Task: estimate the r2SCAN+D3(BJ)-ATM result for Ca3Ag3AsP2 in P-62c, no. 190.
Answer: unit cell volume 361.2 Å³ and number of formula units Z 2

Q: What does r2SCAN+rVV10 give for MgWP2 in P-6m2, no. 187?
A: The unit cell volume is 65.32 Å³ and the number of formula units Z is 1.

Q: What does LDA give for CdPbSSe in Pmm2?
A: The unit cell volume (Z = 1) is 121.0 Å³.

Task: estimate the r²SCAN result for Mg2SnSiP4 in I-4, no. 82.
Answer: unit cell volume 365.3 Å³, number of atoms in the cell 16 and volume per atom 22.83 Å³

Q: What does EAM (force field) give for Mg (magnesium metal) in R-3m, no. 166?
A: The unit cell volume (hexagonal axes, 9 atoms) is 204.7 Å³.

Task: estimate the r²SCAN result for ScTaC2 in R-3m.
Answer: unit cell volume (hexagonal axes, 12 atoms) 140.4 Å³

Task: estimate the HSE03 result for Nb2Mo2CN2 in Imm2, no. 44.
Answer: unit cell volume 158.4 Å³, number of formula units Z 2 and volume per atom 11.31 Å³

Q: What does r2SCAN+rVV10 give for Li2ScInCl6 in R-3, no. 148?
A: The unit cell volume (hexagonal axes) is 772.8 Å³, the number of atoms in the cell is 30 and the volume per atom is 25.76 Å³.

Q: What does r²SCAN give for InB3O6 in C2, no. 5?
A: The unit cell volume is 240.0 Å³ and the number of formula units Z is 2.

Task: estimate the r2SCAN+rVV10 result for SrLaSn2As3 in R3m, no. 160.
Answer: unit cell volume (hexagonal axes, Z = 3) 591.8 Å³

Q: What does HSE give for stannite-type copper zinc tin sulfide?
A: The unit cell volume (16 atoms) is 323.0 Å³.

Q: What does r²SCAN give for Th3In5 in Cmcm, no. 63?
A: The unit cell volume (Z = 4) is 888.6 Å³.

Task: estimate the r²SCAN result for Al3As2Sb in C2221, no. 20.
Answer: unit cell volume 598.4 Å³, number of atoms in the cell 24 and volume per atom 24.93 Å³

Q: What does r2SCAN+U give for CuFeV2O7 in C2, no. 5?
A: The unit cell volume (Z = 2) is 264.7 Å³ and the volume per atom is 12.03 Å³.

Q: What does r²SCAN give for AuGe2BO6 in P-1?
A: The unit cell volume (Z = 6) is 669.6 Å³.

Task: estimate the r²SCAN result for schreibersite (triiron phosphide).
Answer: unit cell volume (Z = 8) 363.5 Å³

Q: What does r²SCAN give for LaNiCuP2 in I-4m2, no. 119?
A: The unit cell volume (Z = 2) is 164.9 Å³.

Q: What does GGA-PBEsol give for Rh5Ni in P4/mmm, no. 123?
A: The unit cell volume is 78.10 Å³ and the number of formula units Z is 1.

Task: estimate the GGA-PBEsol result for Ba2TiS3Se in Immm, no. 71.
Answer: unit cell volume 357.4 Å³ and number of atoms in the cell 14

Q: What does r²SCAN give for Y2NiIr3Si4 in P-4m2?
A: The unit cell volume (10 atoms) is 162.9 Å³.

Task: estimate the r2SCAN+rVV10 result for NbReO6 in I4, no. 79.
Answer: unit cell volume 216.8 Å³ and number of atoms in the cell 16

Task: estimate the r²SCAN result for ScCuAl in Amm2, no. 38.
Answer: unit cell volume (Z = 8) 388.6 Å³

Task: estimate the PET-OMat-S (machine-learned potential) result for Sc5Co in C2/m, no. 12.
Answer: unit cell volume (12 atoms) 259.3 Å³ and volume per atom 21.61 Å³

Q: What does r²SCAN give for CaMg3Cu in Cmmm?
A: The unit cell volume is 459.8 Å³, the number of atoms in the cell is 20 and the volume per atom is 22.99 Å³.